Computed values

Q: What does DFT-r2SCAN give for La₂ZnPdO₆ (P2₁/c, no. 14) (at a temperature of 600 K)?
A: The 50% thermal conductivity accumulation frequency at 100 nm grain size is 63 cm-1 and the 90% thermal conductivity accumulation frequency at 100 nm grain size is 226 cm-1.

Q: What does DFT-r2SCAN give for Ba₂ZnSi₂O₇ (C2/c, no. 15) (at a temperature of 600 K)?
A: The 50% thermal conductivity accumulation frequency at 100 nm grain size is 55 cm-1 and the 90% thermal conductivity accumulation frequency at 100 nm grain size is 301 cm-1.

Task: estimate the DFT-r2SCAN result for SrCaF₄ (P4/mmm, no. 123) (at a temperature of 600 K).
Answer: 50% thermal conductivity accumulation frequency at 100 nm grain size 97 cm-1 and 90% thermal conductivity accumulation frequency at 100 nm grain size 260 cm-1

Q: What does DFT-r2SCAN give for BaNbF₇ (P2₁/m, no. 11) (at a temperature of 300 K)?
A: The 50% thermal conductivity accumulation frequency at 100 nm grain size is 59 cm-1 and the 90% thermal conductivity accumulation frequency at 100 nm grain size is 519 cm-1.

Task: estimate the DFT-r2SCAN result for LiCaAs (Pnma) (at 300 K).
Answer: 50% thermal conductivity accumulation frequency at 100 nm grain size 90 cm-1 and 90% thermal conductivity accumulation frequency at 100 nm grain size 144 cm-1

Q: What does r2SCAN+rVV10 give for Sr₂ZnP₂ (Ibam, no. 72) (at a temperature of 300 K)?
A: The 50% thermal conductivity accumulation frequency at 100 nm grain size is 56 cm-1 and the 90% thermal conductivity accumulation frequency at 100 nm grain size is 148 cm-1.

Task: estimate the DFT-r2SCAN result for RbScO₂ (R3̄m, no. 166) (at a temperature of 600 K).
Answer: 50% thermal conductivity accumulation frequency at 100 nm grain size 115 cm-1 and 90% thermal conductivity accumulation frequency at 100 nm grain size 334 cm-1

Task: estimate the r2SCAN+rVV10 result for spinel CdSc₂Se₄ (at a temperature of 600 K).
Answer: 50% thermal conductivity accumulation frequency at 100 nm grain size 42 cm-1 and 90% thermal conductivity accumulation frequency at 100 nm grain size 148 cm-1